Simulation summary

Q: What does Meep, on r2SCAN give for MnPd6Zn5 [Cmmm]?
A: The polarization extinction ratio (PER) of the wire grid at 248 nm is 23.1 dB and the WGP transmission T (λ = 248 nm) is 44 %.